DFT results

| Crystal | Space group | Functional | Result | lab value |
|---|---|---|---|---|
| molybdenum nitride (Mo₂N) | P6₃/mmc | r2SCAN | distance to the convex hull 19 meV atom⁻¹; cohesion energy 5.69 eV/atom; electronic DOS g(E_F) 0.80 per eV per atom; Sommerfeld parameter γ from the bare DOS at E_F 5.70 mJ/(mol K²); density 9.48 g cm⁻³ | Mo2N (cubic, Fm-3m): density 9.46 g/cm³ (298 K) |
| Sn₈Bi intermetallic | I4/mmm | r2SCAN | distance to the convex hull 233 meV atom⁻¹; cohesion energy 2.92 eV/atom; electronic DOS g(E_F) 0.50 per eV per atom; Sommerfeld parameter γ from the bare DOS at E_F 10.53 mJ/(mol K²); density 7.71 g cm⁻³; formation energy per atom including spin-orbit coupling 0.239 eV/atom | - |
| Ti6AgSn | P-6m2 | r2SCAN | distance to the convex hull 63 meV atom⁻¹; cohesion energy 4.40 eV/atom; electronic DOS g(E_F) 0.59 per eV per atom; Sommerfeld parameter γ from the bare DOS at E_F 11.04 mJ/(mol K²); density 6.02 g cm⁻³; formation energy per atom including spin-orbit coupling -0.126 eV/atom | - |
| strontium platinum boride (SrPt₄B₄) | I4/m | r2SCAN | distance to the convex hull 85 meV atom⁻¹; cohesion energy 5.94 eV/atom; electronic DOS g(E_F) 0.21 per eV per atom; Sommerfeld parameter γ from the bare DOS at E_F 4.41 mJ/(mol K²); density 12.17 g cm⁻³; formation energy per atom including spin-orbit coupling -0.457 eV/atom | - |
| YNi₃Pt₂ intermetallic | P6/mmm | r2SCAN | distance to the convex hull 57 meV atom⁻¹; cohesion energy 5.46 eV/atom; electronic DOS g(E_F) 0.67 per eV per atom; Sommerfeld parameter γ from the bare DOS at E_F 9.42 mJ/(mol K²); density 11.82 g cm⁻³; formation energy per atom including spin-orbit coupling -0.539 eV/atom | - |
| MgO₆SbSr₂ | Fm3̄m | r2SCAN | distance to the convex hull 38 meV atom⁻¹; cohesion energy 4.97 eV/atom; electronic DOS g(E_F) 0.40 per eV per atom; Sommerfeld parameter γ from the bare DOS at E_F 9.3 mJ/(mol K²); density 5.43 g cm⁻³; formation energy per atom including spin-orbit coupling -2.473 eV/atom | - |
| ScPdAgAu intermetallic | I4̄m2 | r2SCAN | distance to the convex hull 62 meV atom⁻¹; cohesion energy 4.23 eV/atom; electronic DOS g(E_F) 0.39 per eV per atom; Sommerfeld parameter γ from the bare DOS at E_F 3.72 mJ/(mol K²); density 11.14 g cm⁻³; formation energy per atom including spin-orbit coupling -0.631 eV/atom | - |
| ZrAgAl intermetallic | P6̄m2 | r2SCAN | distance to the convex hull 47 meV atom⁻¹; cohesion energy 4.37 eV/atom; electronic DOS g(E_F) 0.56 per eV per atom; Sommerfeld parameter γ from the bare DOS at E_F 3.99 mJ/(mol K²); density 6.72 g cm⁻³ | - |